| Formula | Space group | Functional | Result |
|---|---|---|---|
| Ga<sub>5</sub>Ge | Cmmm, #65 | r2SCAN meta-GGA | mean Bader charge (Ga) 0.05 e; mean Bader charge (Ge) -0.25 e |
| La2CoCrO6 | P21/c | r2SCAN+U | mean Bader charge (La) 2.15 e; mean Bader charge (Co) 1.56 e; mean Bader charge (Cr) 1.85 e; mean Bader charge (O) -1.28 e |
| RuOBrCl | Imm2 | r2SCAN+rVV10 | mean Bader charge (Ru) 1.51 e; mean Bader charge (O) -0.85 e; mean Bader charge (Br) -0.24 e; mean Bader charge (Cl) -0.42 e |
| cubic perovskite AgNiF3 | Pm-3m | r2SCAN+U | mean Bader charge (Ag) 0.82 e; mean Bader charge (Ni) 1.50 e; mean Bader charge (F) -0.77 e |
| K<sub>2</sub>Sc<sub>2</sub>Bi<sub>2</sub>S | I4/mmm, #139 | r2SCAN+rVV10 | mean Bader charge (K) 0.75 e; mean Bader charge (Sc) 1.60 e; mean Bader charge (Bi) -1.60 e; mean Bader charge (S) -1.51 e |
| PbYbF<sub>5</sub> | C2/c, #15 | r2SCAN meta-GGA | mean Bader charge (Pb) 1.65 e; mean Bader charge (Yb) 2.35 e; mean Bader charge (F) -0.80 e |
| Y3CuAg2 | P4/mmm | r2SCAN meta-GGA | mean Bader charge (Y) 1.56 e; mean Bader charge (Cu) -1.59 e; mean Bader charge (Ag) -1.55 e |
| Cs2Ba(O2)2 | I-42d | r2SCAN meta-GGA | mean Bader charge (Cs) 0.83 e; mean Bader charge (Ba) 1.54 e; mean Bader charge (O) -0.80 e |
| GdPdSb | P6<sub>3</sub>mc, #186 | r2SCAN meta-GGA | mean Bader charge (Gd) 1.59 e; mean Bader charge (Pd) -0.86 e; mean Bader charge (Sb) -0.73 e |
| RbLa2CuSe4 | Cmcm | r2SCAN+rVV10 | mean Bader charge (Rb) 0.81 e; mean Bader charge (La) 1.82 e; mean Bader charge (Cu) 0.34 e; mean Bader charge (Se) -1.20 e |
| CrV<sub>3</sub>Sb<sub>2</sub>(PO<sub>4</sub>)<sub>6</sub> | P1, #1 | r2SCAN+U | mean Bader charge (Cr) 2.00 e; mean Bader charge (V) 2.09 e; mean Bader charge (Sb) 2.10 e; mean Bader charge (P) 3.89 e; mean Bader charge (O) -1.49 e |
| La12Ag5In | Immm | r2SCAN meta-GGA | mean Bader charge (La) 0.76 e; mean Bader charge (Ag) -1.43 e; mean Bader charge (In) -1.92 e |
| ZrCoNiSi2 | I-4m2 | r2SCAN meta-GGA | mean Bader charge (Zr) 1.69 e; mean Bader charge (Co) -0.58 e; mean Bader charge (Ni) -0.67 e; mean Bader charge (Si) -0.22 e |
| Ba4Zn3Ga | Pmm2 | r2SCAN meta-GGA | mean Bader charge (Ba) 1.00 e; mean Bader charge (Zn) -0.94 e; mean Bader charge (Ga) -1.15 e |
| LaMgSi | C2/m | r2SCAN meta-GGA | mean Bader charge (La) 1.23 e; mean Bader charge (Mg) 0.95 e; mean Bader charge (Si) -2.18 e |
| SnSiF6 | C2/c | r2SCAN meta-GGA | mean Bader charge (Sn) 1.72 e; mean Bader charge (Si) 3.41 e; mean Bader charge (F) -0.86 e |
| MgZrNi<sub>2</sub>Sb<sub>2</sub> | I-42d, #122 | r2SCAN meta-GGA | mean Bader charge (Mg) 1.62 e; mean Bader charge (Zr) 1.56 e; mean Bader charge (Ni) -0.88 e; mean Bader charge (Sb) -0.71 e |
| BaCaFeSe<sub>3</sub> | Cmcm, #63 | r2SCAN+rVV10 | mean Bader charge (Ba) 1.46 e; mean Bader charge (Ca) 1.48 e; mean Bader charge (Fe) 0.83 e; mean Bader charge (Se) -1.26 e |
| ScZn2In | P4/mmm | r2SCAN meta-GGA | mean Bader charge (Sc) 1.43 e; mean Bader charge (Zn) -0.47 e; mean Bader charge (In) -0.48 e |
| SbO(PO<sub>4</sub>) | C2/c, #15 | r2SCAN meta-GGA | mean Bader charge (Sb) 3.24 e; mean Bader charge (P) 3.91 e; mean Bader charge (O) -1.43 e |